Computed values

At the DFT-PBE level, Pb2RuSnO6 [P4/mmm] (remark: another spin order may be lower) shows a net moment per formula unit of 1.32 μB.

According to DFT (r2SCAN), PtRuO4 [Cmmm] has a net moment per formula unit of 0.00 μB.

According to DFT (r2SCAN), BaLa2ZnTeS4 [I4/mcm] has a net moment per formula unit of 0.00 μB.

According to MGGAC, SnV2S6 [C2/m] (remark: another spin order may be lower) has a net moment per formula unit of 2.00 μB.

According to DFT (r2SCAN), Nb15OsB16 [Cmm2] has a net moment per formula unit of 0.00 μB.

According to DFT (LDA), WRhCoCu [F-43m] has a net moment per formula unit of 0.00 μB.

According to r2SCAN+rVV10, MgCO3 [R32] has a net moment per formula unit of 0.00 μB.

At the optB86b-vdW level, SnTe5 [P2/m] shows a net moment per formula unit of 0.00 μB.

At the r2SCAN+U+rVV10 level, KTl3Mn2Cl9 [P-3m1] shows a net moment per formula unit of 9.0 μB.

According to DFT (r2SCAN), LiMnCoGe [F-43m] has a net moment per formula unit of 3.01 μB.

According to vdW-DF3-opt2, full-Heusler Co2FeSi has a net moment per formula unit of 5.4 μB.

At the DFT (r2SCAN) level, BeMn4S5 [P3m1] shows a net moment per formula unit of 0.00 μB.

According to DFT (r2SCAN), SnNiBO4 [Cmce] has a net moment per formula unit of 0.00 μB.

At the DFT (r2SCAN) level, MnZnGa [P4/nmm] shows a net moment per formula unit of 0.00 μB.

At the DFT-PBEsol level, UCoGa5 [P4/mmm] shows a net moment per formula unit of 0.00 μB.

At the DFT (r2SCAN) level, TiZrCrRu [P4mm] (remark: another spin order may be lower) shows a net moment per formula unit of 1.67 μB.

At the DFT (r2SCAN) level, ZrGe2 [Cmcm] shows a net moment per formula unit of 0.00 μB.

According to DFT (r2SCAN), UAgSi [P63/mmc] (remark: another spin order may be lower) has a net moment per formula unit of 2.99 μB.

According to r2SCAN+rVV10, BaY2Se3 [P-3m1] has a net moment per formula unit of 0.00 μB.

At the DFT (r2SCAN) level, AgMnIrO6 [P-31c] shows a net moment per formula unit of 0.98 μB.

According to r2SCANh, BaSr4S5 [P4/mmm] has a net moment per formula unit of 0.00 μB.

According to r2SCAN+rVV10, Sb2TeS5 [Cmcm] has a net moment per formula unit of 0.00 μB.

At the hybrid DFT (HSE06) level, LaTmCu2W4O16 [P1] (remark: 4f moments left out) shows a net moment per formula unit of 0.00 μB.

At the DFT (r2SCAN) level, FeCo6Al5 [Cmmm] shows a net moment per formula unit of 0.00 μB.

At the r2SCAN+rVV10 level, Rb2MgNiCl6 [P-3m1] shows a net moment per formula unit of 0.00 μB.

According to DFT-PBE, MnFeSe2 [P-4m2] (remark: other calculations of this phase find no net moment) has a net moment per formula unit of 3.28 μB.

According to DFT (r2SCAN), EuCuTeF [P4/nmm] has a net moment per formula unit of 7.0 μB.

According to r2SCAN+rVV10, ThPtAuGe2 [I4mm] has a net moment per formula unit of 0.00 μB.

At the hybrid DFT (HSE06) level, K2OsCl5Br [I4mm] (remark: another spin order may be lower) shows a net moment per formula unit of 2.00 μB.

At the DFT (r2SCAN) level, Ba3Mg3Ag2 [Pnma] shows a net moment per formula unit of 0.81 μB.

At the DFT-PBEsol level, MnNiGa4 [P4/mmm] (remark: another spin order may be lower) shows a net moment per formula unit of 2.12 μB.

According to DFT-PBE, TiTaNb2Co8 [P3m1] (remark: another spin order may be lower) has a net moment per formula unit of 2.94 μB.